DFT results

## SrCu3O4 (Cmmm)
DFT-r2SCAN results
mean phonon frequency (Sr): 134 cm-1
mean phonon frequency (Cu): 219 cm-1
mean phonon frequency (O): 388 cm-1

## FeRu5 (Amm2)
r2SCAN with spin–orbit coupling results
magnetic anisotropy constant: 0.48 MJ/m³
magnetic anisotropy energy: 0.24 meV per magnetic atom